La2ScTaO7 [No. 74] | r2SCAN meta-GGA | VB1–VB2 splitting 0.01 eV
C7H8BNO2 [No. 19] | r2SCAN+rVV10 | number of 2p electrons per carbon atom in filled states 2.8 | VBM-referenced center of mass of the occupied C 2p partial DOS -4.57 eV | number of 1s electrons per hydrogen atom in filled states 0.7 | VBM-referenced center of mass of the occupied H 1s partial DOS -5.24 eV | number of 2p electrons per boron atom in filled states 1.4 | VBM-referenced center of mass of the occupied B 2p partial DOS -4.81 eV